Calculated properties

SiSe2(010) [Ibam]/BaSnO3(110) [Pm-3m] interface, coincidence cell 3
functional: r2SCAN+rVV10
work per unit area to separate the interface into two free surfaces: 0.305 J/m²
closest atomic contact across the interface: 2.81 angstrom
interface dipole: -0.0466 eV

Ag10Si4O13 (space group P-1), As on Si's site, site 2i at 0.07 0.97 0.25
functional: r2SCAN with HSE06 band edges
trap level E_t − E_v (+1/0): 1.58 eV
trap depth E_c − E_t (+1/0): 0.05 eV

PtGaSb (space group F-43m)
functional: r²SCAN
optical reflectivity R at 450 nm: 56 %
optical reflectivity R at 550 nm: 50 %
optical reflectivity R at 633 nm: 44 %
optical reflectivity R at 650 nm: 43 %

Pd6PtAl (space group P4/mmm)
functional: r²SCAN
number of 4d electrons per palladium atom in filled states: 9.3
E_F-referenced center of mass of the occupied Pd 4d partial DOS: -2.72 eV
number of 5d electrons per platinum atom in filled states: 9.0
E_F-referenced center of mass of the occupied Pt 5d partial DOS: -2.69 eV
number of 3p electrons per aluminum atom in filled states: 2.0
E_F-referenced center of mass of the occupied Al 3p partial DOS: -3.83 eV

WTeS/HgI2 vdW heterojunction
functional: r2SCAN+rVV10
adhesion energy: 11.53 meV Å⁻²
interlayer distance: 3.507 angstrom
interface dipole: -0.002 eV

Pd3Ni2 (space group I4/mmm, No. 139)
functional: PBEsol+DMFT at 600 K with a fixed double counting
spectral weight on magnetic ions normalised to the total at the poorer edge of the DMFT energy gap, assigned 0 if there is no gap or a broad band sets it: 0.00 %

FeF3·9H2O (space group R3, No. 146)
functional: r2SCAN+U+rVV10
300 K effective density of valence-band states N_V: 6.3e+20 cm^-3
energy separation to the next valence band of the same spin: 0.00 eV
absolute energy difference between the majority- and minority-spin VBMs: 0.34 eV

Mo2PrSi2C (space group P4/mmm, No. 123)
functional: r²SCAN
lightness (L*): 76
a* value: 3
b* (CIELAB color): 5
chroma (C*_ab): 6

zircon-type TbAsO4, positive charge carriers (holes)
functional: HSE06
Seebeck coefficient at 600 K and a carrier concentration of 1e+18 cm⁻³: 842 uV/K
Seebeck coefficient at 600 K and a carrier concentration of 1e+19 cm⁻³: 643 uV/K
Seebeck coefficient at 600 K and a carrier concentration of 1e+20 cm⁻³: 445 uV/K
Seebeck coefficient at 600 K and a carrier concentration of 1e+21 cm⁻³: 249 uV/K

LaSrPS (space group R3m, No. 160)
functional: r2SCAN+rVV10
band gap pressure coefficient: -39.6 meV/GPa
theoretical band-gap deformation potential dE_g/d ln V: 2.46 eV
theoretical derivative of the smallest direct gap with respect to ln V: 2.60 eV
inverse volume compressibility: 62.1 GPa

sillenite Bi12SiO20
functional: r²SCAN
centre of the most intense infrared absorption band: 321 cm⁻¹
integrated IR intensity (strongest peak): 8779 km/mol
sum of IR intensities: 33972 km/mol
largest ω_LO among the polar modes: 881 cm⁻¹

CaCu2Ge2 (space group I4/mmm)
functional: r²SCAN
pressure coefficient of the highest-frequency mode: 5.4 cm-1/GPa
−d ln ω_max/d ln V: 2.05
lowest mode gamma of vibrations at 50 cm-1 or higher: 1.74
elastic bulk modulus: 88 GPa

Tc(0001) [P6_3/mmc]/InSe(0001) [P-6m2] interface
functional: r2SCAN+rVV10
remark: this method failed a lab check: work of separation
work per unit area to separate the interface into two free surfaces: 1.13 J/m²

Cd2Sn2Sb3N (space group C2)
functional: r²SCAN
shear modulus G: 20.5 GPa
Young's modulus (Y): 55 GPa

Zn6S5Te (space group P3m1)
functional: PBEsol+U
mean atomic volume: 20.7 Å³ per atom

Hf2WAl3 (space group R-3m)
functional: HISS
mean atomic volume: 17.4 Å³ per atom

GaZn4Ag8 (space group C2/m, No. 12)
functional: r²SCAN
average interband contribution to Im(ε) in the 800–2500 nm range: 33

La2PbBr2 (space group R-3m, No. 166)
functional: r2SCAN+rVV10
⟨q_Bader⟩(Pb): -1.79 e
⟨q_Bader⟩(La): 1.66 e
⟨q_Bader⟩(Br): -0.76 e

VBiO4 (space group Pbcn, No. 60), Ni_V
functional: r2SCAN with HSE06 band edges
remark: further charges may be stable
number of unpaired electrons in the +2 charge state: 1
number of unpaired electrons in the -3 charge state: 2

CaAl2TiO6 (space group R-3)
functional: rigid-ion Morse (force field)
mean atomic volume: 11.6 Å³ per atom

GaCu (space group C2/m, No. 12)
functional: r²SCAN
PDOS(E_F) of copper 3d orbitals per eV per atom of Cu: 0.063
PDOS(E_F) of gallium 4s orbitals per eV per atom of Ga: 0.060
PDOS(E_F) of gallium 4p orbitals per eV per atom of Ga: 0.22

Pt3La6Ge (space group P2_1/m, No. 11)
functional: r²SCAN
V_zz at the Ge nucleus: 0.75 ×10²¹ V/m²
electric field gradient asymmetry η at the germanium nucleus: 0.77
absolute value of eQV_zz/h at the germanium nucleus: 3.54 MHz
highest nuclear quadrupole resonance frequency of germanium: 0.560 MHz

RhRuCe (space group Imma, No. 74), (001) face
functional: r²SCAN
surface energy: 1.40 J/m²

CsSbPo2 (space group P2_1/c, No. 14), Mg_Sb
functional: r2SCAN+rVV10 with HSE06 band edges
trap level E_t − E_v (+1/−1): 0.36 eV
trap depth E_c − E_t (+1/−1): 0.39 eV